Computed values

Crystal, Space group, System, observed, Method, Remark, Result
AgCuIn2S4, I-42m, mobile holes (h⁺), -, r²SCAN + SOC, "The undoped crystal's own electrons and holes change the coefficient by 10 μV/K or more up to 10¹⁹ per cm³ at 600 K and up to 10²⁰ at 900 K, and the second set's often at heavier doping and lower temperature too. Those values, of which some even have their sign reversed, hang on the gap, and on giving electrons and holes the same relaxation time. r2SCAN usually makes a gap too narrow. HSE06 gives these bands a gap of 1.09 eV", maximum PF/τ at 300 K with a Seebeck coefficient of at least 100 μV/K in magnitude 12 ×10¹⁰ W/(m K² s)
Sr5As2O2, Pbam, -, -, r2SCAN, -, mass per unit volume 4.49 g/cm3; E_coh 4.34 eV per atom
Pb5SnTe6, P-3m1, -, -, vdW-DF-cx, -, "theoretical smallest direct band-gap energy Eg,dir 0.57 eV"
arsenopyrite-type RhSb2, -, -, -, r2SCAN, -, Rh 4d orbital occupancy per atom 8.4; VBM-referenced center of mass of the occupied Rh 4d partial DOS -3.06 eV; Sb 5s orbital occupancy per atom 1.7; VBM-referenced center of mass of the occupied Sb 5s partial DOS -9.60 eV; Sb 5p orbital occupancy per atom 3.2; VBM-referenced center of mass of the occupied Sb 5p partial DOS -3.38 eV
Ti4Co5Ga, P4/mmm, -, -, r2SCAN, -, reflectance at 450 nm 54 %; reflectance at 550 nm 51 %; reflectance at 633 nm 49 %; reflectance at 650 nm 50 %
Sc5Cu2Al4, Pbam, -, -, r2SCAN, -, net magnetization 0.00 μB per atom
BaNpTiO6, P-31c, -, -, r2SCAN, -, energy separation to the next valence band of the same spin 0.00 eV; E_VBM − E_VBM(opposite spin) 0.76 eV
BaNiP2O7, P-1, temp. 600 K, -, r²SCAN+U, -, intragrain lattice thermal conductivity along a for a grain size of 100 nm 1.7 W/mK; κL ∥ b (within one 100 nm grain) 0.79 W/mK; lattice thermal conductivity κL of an individual 100 nm crystallite along the c axis 1.1 W/mK
Zr2Ru5SnSi2, P4/mbm, -, -, r2SCAN, -, 4d-projected local density of states at the Fermi level per eV per zirconium atom 0.22; 4d-projected local density of states at the Fermi level per eV per ruthenium atom 0.27; 5s-projected local density of states at the Fermi level per eV per tin atom 0.004; 5p-projected local density of states at the Fermi level per eV per tin atom 0.033; 3p-projected local density of states at the Fermi level per eV per silicon atom 0.082
Ho2ReC2, Pnma, -, -, r2SCAN, -, DOS at EF with SOC 0.38 per eV per atom
MgTi2O5, Cc, -, "MgTi2O5 (pseudobrookite type, Cmcm): static permittivity = 16 (ceramic, 293 K, at 1 MHz)", r2SCAN, -, static dielectric constant 30.8
Pd5AuZn6, Cmmm, -, -, r2SCAN, -, average Bader charge of Pd -0.45 e; average Bader charge of Au -0.64 e; average Bader charge of Zn 0.48 e
Cs2La2PaSe6, C2/m, -, -, r²SCAN+rVV10, -, "highest lattice vibrational frequency 199 cm⁻¹; ωLO,max at Γ 199 cm⁻¹; average phonon frequency 106 cm⁻¹; Debye characteristic temperature from the first moment of the phonon spectrum 204 K; width of the largest phonon bandgap 7 cm⁻¹; zero-point energy (ZPE) 19.8 meV per atom"
MgAl2TiO6, R3, "Be incorporated on the Al sublattice, Wyck. 3a, frac. coords. 0 0 0.21, most defect-favoring growth limit", -, r²SCAN with HSE06 band edges, -, "defect formation energy ΔHD,q (q = 0, EF = EV) 2.39 eV; defect formation energy ΔHD,q (q = -1, EF = EV) 3.64 eV"
Ti4Ta4Mo3, C2/m, -, -, r2SCAN, -, shear elastic modulus 62.8 GPa; modulus of elasticity in tension 169 GPa; Poisson's ratio (μ) 0.34; mass per unit volume 10.7 g/cm3; bulk modulus 180 GPa; universal anisotropy 0.27
CaIrSb, Pnma, -, -, r2SCAN, -, ΔEf -0.76 eV per atom
Ag2NiSnO4, P2/m, -, -, r²SCAN+U, -, ΔEf -1.16 eV per atom
Hf(0001) on Sr-ended SrHfO3(010) (orthorhombic perovskite structure), -, -, -, r²SCAN+rVV10, this method failed a lab check: a work of adhesion's change between two substrates, "ideal work of separation 1.35 J m-2; min(W_sep, 2γ_metal) 1.35 J m-2; Young–Dupré contact angle 112 deg"
Na2V3O5(PO4)2, Pccn, -, -, r²SCAN+U, -, effective density of states for holes at T = 300 K 1.3e+21 cm^-3; energy separation to the next valence band of the same spin 0.00 eV; E_VBM − E_VBM(opposite spin) 1.56 eV
LaMg2AgAu4, R-3m, -, -, r2SCAN, -, absorptive part of the interband relative permittivity at 0.5 eV 53; absorptive part of the interband relative permittivity at 0.75 eV 45; absorptive part of the interband relative permittivity at 1 eV 40; absorptive part of the interband relative permittivity at 1.25 eV 34; absorptive part of the interband relative permittivity at 1.5 eV 26; absorptive part of the interband relative permittivity at 2 eV 22
SrSi4O9, P-6c2, -, -, r2SCAN, -, ΔEf -3.07 eV per atom
Sn2HgBi2, P4/mbm, "(100) slab, 4.3-Å-thick slab", -, HSE06, -, theoretical energy gap 0.00 eV
TlPuTeO6, C2/m, -, -, r2SCAN, -, conduction-band effective mass along b 1.1 m₀; effective mass of electrons at an angle of 21° to the normal of the ab plane 14 m₀
KAlF4, P4/mbm, -, -, HSE06, -, theoretical energy gap 9.54 eV
β-PbO, -, Pb self-interstitial, -, HSE06, further charges may be stable, (1+/0) charge transition level above the VBM 2.19 eV; (1+/0) charge transition level below the CBM 0.77 eV
Ag10Si4O13, P-1, -, -, HSE06, -, "theoretical smallest direct band-gap energy Eg,dir 1.68 eV"
Ca3W2O9, R-3m, -, -, HSE06+BSE, -, Eb^exc of the direct-exciton ground state 0.567 eV; optical gap (lowest bright exciton) 3.335 eV; n at 589 nm including e–h interaction 2.280
FeCo6Pd2, C2/m, -, -, optB88-vdW, -, density of electronic states g(E) within roughly 0.4 eV on either side of the Fermi level 1.000 states/eV per atom; spin polarisation near the Fermi level -64.11 %; highest spin magnetic moment among all atomic sites 2.821 μB
In5SnBi3Te, P1, -, -, r2SCAN, -, mass per unit volume 6.364 g/cm3; mean nearest-neighbour distance 2.864 Å; cell length a 6.708 Å; b-axis length 8.214 Å; c 8.221 Å; average distance from Bi to its 4 nearest neighbors 2.923 Å
BaNd2Ti3O10, P21/m, -, -, PBEsol, it relaxed far from the starting structure, ε_inf 5.39
Rb4PoSe, P4/mmm, -, -, r²SCAN+rVV10, -, energy separation between the two highest valence bands 0.00 eV
Pd2Se3, Pmmn, -, -, optB86b-vdW, -, barrier height for layer gliding 3.46 meV/Å^2; sliding energy barrier (higher value if there are two interlayer gaps) 3.46 meV/Å^2